First-principles data

| Formula | Space group | Case | Functional | Remark | Result |
|---|---|---|---|---|---|
| Sr8PtN4 | R-3m | - | r²SCAN+rVV10 | - | n(Pt 5d) per atom summed over filled states 9.6; barycentre of the filled part of the Pt 5d band referenced to the Fermi energy -2.21 eV; n(N 2p) per atom summed over filled states 4.8; barycentre of the filled part of the N 2p band referenced to the Fermi energy -1.26 eV |
| ErSF | P4/nmm | - | r2SCAN meta-GGA | - | effective mass of holes in the a–b plane 0.46 m₀; effective hole mass along the crystallographic c axis 8.5 m₀ |
| Zr4PtCu3 | Pmm2 | - | r2SCAN meta-GGA | - | bulk resistivity times mean free path along the axis where the product is largest 51.8 ×10⁻¹⁶ Ω m² |
| Cu2SnF8 | C2/m | - | r2SCAN meta-GGA | - | modulus of rigidity 21.9 GPa; Young's modulus 58.6 GPa; Poisson's ratio ν 0.33; ρ 4.83 g/cm^3; modulus of hydrostatic compression 53.4 GPa; elastic anisotropy (universal index) 2.6 |
| Li2FeSiO4 | Pmn2_1 | - | r²SCAN+U | - | mean Li on-site force constant 82 N/m; mean Fe on-site force constant 177 N/m; mean Si on-site force constant 722 N/m; mean O on-site force constant 281 N/m |
| Na2PtH6 | Fm-3m | - | HSE06 hybrid DFT | - | electronic dielectric constant 3.10; index of refraction 1.76; n_max − n_min 0.000; R (below Eg) 0.076; high-frequency polarizability α∞ 9.42 Å³ per formula unit |
| Sc2Co3Ru | P6_3/mmc | - | r2SCAN meta-GGA | - | real part of the relative permittivity at 633 nm -3.1; ε″(633 nm) 26 |
| InAl3N3Sb | Pm | - | r2SCAN meta-GGA | - | calculated bandgap energy 0.00 eV |
| Ca4Zr3O10 | I4/mmm | - | r2SCAN meta-GGA | - | cell volume per atom 14.1 Å³ per atom |
| a-Si0.66Al0.34O1.644N0.124 | - | - | HSE06 hybrid DFT | a learned potential made the glass | calculated band gap Eg including band-tail states 5.019 eV |
| double perovskite Sr2YbSbO6 | - | (010) surface plane, O termination above O and SrO | r2SCAN meta-GGA | - | magnetic moment within the atomic spheres of the uppermost Yb atoms 0.86 Bohr magnetons |
| AgTaWO6 | R3 | - | r2SCAN meta-GGA | - | powder d_eff 19.0 pm/V; maximum SHG coefficient d for parallel pump and harmonic polarizations 25.8 pm/V; Miller's delta 0.181 pm/V |